* Na₂AlSi₃O₈(OH) [P-1, No. 2]: DFT-r2SCAN average on-site force constant of Na 46 N/m, average on-site force constant of Al 479 N/m, average on-site force constant of H 156 N/m, average on-site force constant of Si 777 N/m, average on-site force constant of O 364 N/m
* Ca2GeBr6 [P-31m]: r²SCAN+rVV10 average on-site force constant of Ca 85 N/m, average on-site force constant of Ge 62 N/m, average on-site force constant of Br 52 N/m
* CrN [P6₃/mmc, No. 194]: DFT-r2SCAN average on-site force constant of Cr 285 N/m, average on-site force constant of N 262 N/m
* KYTe₂ [R-3m, No. 166]: r²SCAN+rVV10 average on-site force constant of K 32 N/m, average on-site force constant of Y 96 N/m, average on-site force constant of Te 77 N/m
* PbFCl-type YSF: DFT-r2SCAN average on-site force constant of Y 153 N/m, average on-site force constant of S 132 N/m, average on-site force constant of F 89 N/m
* BaCu2CoSe4 [Ama2]: DFT-r2SCAN average on-site force constant of Ba 55 N/m, average on-site force constant of Cu 83 N/m, average on-site force constant of Co 153 N/m, average on-site force constant of Se 106 N/m
* ThNF [R-3m, No. 166]: DFT-r2SCAN average on-site force constant of Th 288 N/m, average on-site force constant of N 189 N/m, average on-site force constant of F 76 N/m
* Ti₂Rh₆B [Fm-3m, No. 225]: DFT-r2SCAN average on-site force constant of Ti 101 N/m, average on-site force constant of Rh 222 N/m, average on-site force constant of B 267 N/m